Calculated properties

formula & symmetry & case & experimental value & functional & result \\
\hline
cubic Rh₂NiSn & No. 225 & - & - & PBEsol+DMFT & electronic heat capacity coefficient 27.220 mJ/(mol K²) \\
orthorhombic ReIrSi₄ & No. 64 & - & - & a learned potential, quasi-harmonic to first order, at constant pressure, on a structure that the potential relaxed and DFT didn't & Cp at 300 K (MLIP) 129.0 J/(mol K) \\
CuZnV2O7 & C2 & - & - & DFT-r2SCAN & constant-volume heat capacity (Cv, 50 K) 40 J/(mol K); constant-volume heat capacity (Cv, 100 K) 94 J/(mol K); constant-volume heat capacity (Cv, 200 K) 165 J/(mol K); constant-volume heat capacity (Cv, 298 K) 204 J/(mol K); constant-volume heat capacity (Cv, 600 K) 250 J/(mol K); constant-volume heat capacity (Cv, 1000 K) 264 J/(mol K) \\
tetragonal Ti₂MnIn & No. 123 & external pressure of 8 GPa & - & PBEsol+DMFT & electronic heat capacity coefficient 5.088 mJ/(mol K²) \\
orthorhombic Co₂Au₅Si & No. 55 & - & - & PBEsol+DMFT & electronic heat capacity coefficient 42.608 mJ/(mol K²) \\
Y2ScInS6 & R3 & - & - & DFT-r2SCAN & constant-volume heat capacity (Cv, 50 K) 59 J/(mol K); constant-volume heat capacity (Cv, 100 K) 139 J/(mol K); constant-volume heat capacity (Cv, 200 K) 208 J/(mol K); constant-volume heat capacity (Cv, 298 K) 229 J/(mol K); constant-volume heat capacity (Cv, 600 K) 244 J/(mol K); constant-volume heat capacity (Cv, 1000 K) 248 J/(mol K) \\
gamma'-MoC & - & - & MoC (phase not stated): Sommerfeld coefficient 4.4 mJ/(mol K²) (nearly stoichiometric, composition closest to 1:1) & PBEsol+DMFT & electronic heat capacity coefficient 1.540 mJ/(mol K²) \\
tau-MnAl & P4/mmm & - & - & DFT-r2SCAN & constant-volume heat capacity (Cv, 50 K) 5.0 J/(mol K); constant-volume heat capacity (Cv, 100 K) 21.2 J/(mol K); constant-volume heat capacity (Cv, 200 K) 38.8 J/(mol K); constant-volume heat capacity (Cv, 298 K) 44.4 J/(mol K); constant-volume heat capacity (Cv, 600 K) 48.4 J/(mol K); constant-volume heat capacity (Cv, 1000 K) 49.4 J/(mol K) \\